Simulation summary

Calculations on Mg2MnIBr5 (space group Cm) (antiferromagnetic order between adjacent (001) planes) with HSE06 yield a total magnetic moment per atom of 0.00 μB per atom.